Computed values

[r2SCAN] La2Ni3ZnSi4 (lanthanum nickel zinc silicide) (P-4m2): colour CIELAB (L*) = 72, colour CIELAB (a*) = 3, colour CIELAB (b*) = -1, colour CIELAB (C*) = 3
[HSE06] Mg4 Mn1 S1 Te4 (I-4): electronic permittivity = 5.01, refractive index = 2.24, birefringence = 0.002, reflectance below the gap = 0.146, electronic polarisability = 41.6 Å³ per formula unit
[r2SCAN] AgIn4F12 (silver indium fluoride) (I4/mmm): nearest neighbours (In–F) = 2.09 Å, nearest neighbours (Ag–F) = 2.61 Å
[r2SCAN+U+rVV10] iron tetrafluoride (FeF4) (P21/c), T = 300 K: median speed (heat carriers along the best direction) = 2.1 km/s, median lifetime (heat carriers along the best direction) = 2.2 ps